{"compound": "Co5Pt", "space_group": "Cmmm", "method": "r2SCAN, harmonic, at constant volume", "harmonic vibrational heat capacity at 298 K calculated with r2SCAN [J/(mol K)]": 139.2}
{"compound": "As2TeSe2", "space_group": "P21/c", "method": "r2SCAN+rVV10, harmonic, at constant volume", "harmonic vibrational heat capacity at 298 K calculated with r2SCAN [J/(mol K)]": 119.0}
{"compound": "AlB2-type TaB2", "space_group": "P6/mmm", "experiment": "heat capacity = 48.12 J/(mol K) (AlB2 type)", "method": "r2SCAN, harmonic, at constant volume", "harmonic vibrational heat capacity at 298 K calculated with r2SCAN [J/(mol K)]": 49.2}
{"compound": "CaZnSe2", "space_group": "Pmn21", "method": "r2SCAN+rVV10, harmonic, at constant volume", "harmonic vibrational heat capacity at 298 K calculated with r2SCAN [J/(mol K)]": 95.2}
{"compound": "CdGa2SnP4", "space_group": "I-4", "method": "r2SCAN+rVV10, harmonic, at constant volume", "harmonic vibrational heat capacity at 298 K calculated with r2SCAN [J/(mol K)]": 176.8}
{"compound": "CuSn2Sb3", "space_group": "Cc", "method": "r2SCAN, harmonic, at constant volume", "harmonic vibrational heat capacity at 298 K calculated with r2SCAN [J/(mol K)]": 144.6}
{"compound": "Sc5S6", "space_group": "C2/m", "method": "r2SCAN, harmonic, at constant volume", "harmonic vibrational heat capacity at 298 K calculated with r2SCAN [J/(mol K)]": 245}
{"compound": "Ca7Ge2S6", "space_group": "R-3m", "method": "r2SCAN+rVV10, harmonic, at constant volume", "harmonic vibrational heat capacity at 298 K calculated with r2SCAN [J/(mol K)]": 345}